Simulation summary

Formula, Space group, Theory, Remark, Result
Ti0.65Al0.29Si0.06O1.86 glass, -, r2SCAN+rVV10, a learned potential made the glass, volumetric mass density 3.650 g cm⁻³; Young's modulus (Y) 126.711 GPa; average coordination number of the cations 5.246; bond length averaged over all bonds 1.893 Å; per-atom formation energy -3.240 eV atom⁻¹
Sr4FeIrO8, Cmmm, r2SCAN, -, ρ_calc 6.25 g cm⁻³; formation energy with respect to competing phases 6 meV atom⁻¹; atomisation energy per atom 5.34 eV atom⁻¹
Ca7B2, P4/mmm, r2SCAN, -, ρ_calc 1.61 g cm⁻³; formation energy with respect to competing phases 18 meV atom⁻¹; atomisation energy per atom 3.11 eV atom⁻¹; electronic density of states at the Fermi level N(E_F) 0.89 per eV per atom
Sr2LaScO5, P212121, r2SCAN, -, ρ_calc 5.20 g cm⁻³; formation energy with respect to competing phases 42 meV atom⁻¹; atomisation energy per atom 6.27 eV atom⁻¹
PtCuO3, R-3, r2SCAN, -, ρ_calc 9.489 g cm⁻³; mean nearest-neighbor separation 1.988 Å; lattice parameter along the a axis 5.226 Å; cell length c 13.61 Å; Cu-site bond length averaged over the 6 nearest neighbours 2.133 Å
HgPbO3, R-3c, r2SCAN, -, ρ_calc 10.75 g cm⁻³; formation energy with respect to competing phases 34 meV atom⁻¹; atomisation energy per atom 3.07 eV atom⁻¹; electronic density of states at the Fermi level N(E_F) 0.05 per eV per atom
ZrFe3Co2, Imm2, r2SCAN, -, ρ_calc 7.875 g cm⁻³; mean nearest-neighbor separation 2.507 Å; lattice parameter along the a axis 4.868 Å; unit-cell parameter b 4.891 Å; cell length c 6.672 Å; avg. distance from Co to its 6 NNs 2.411 Å
RbInGeCl6, P-1, r2SCAN, -, ρ_calc 2.86 g cm⁻³; formation energy with respect to competing phases 21 meV atom⁻¹; atomisation energy per atom 3.09 eV atom⁻¹
MoTi2Zr, P4/mmm, r2SCAN, elastically unstable, ρ_calc 6.50 g cm⁻³
Ga2Au2La, P4/nmm, r2SCAN, -, ρ_calc 10.72 g cm⁻³; formation energy with respect to competing phases -20 meV atom⁻¹; atomisation energy per atom 4.05 eV atom⁻¹; electronic density of states at the Fermi level N(E_F) 0.54 per eV per atom
Se0.8S0.12In0.08 glass, -, r2SCAN+rVV10, a learned potential made the glass, volumetric mass density 4.243 g cm⁻³; Young's modulus (Y) 14.611 GPa; mean coordination 2.320; bond length averaged over all bonds 2.429 Å; per-atom formation energy -0.023 eV atom⁻¹
Y2PN2, I4/mmm, PBEsol, -, ρ_calc 4.767 g cm⁻³; mean nearest-neighbor separation 2.439 Å; lattice parameter along the a axis 3.541 Å; cell length c 13.16 Å; Y-site bond length averaged over the 4 nearest neighbours 2.267 Å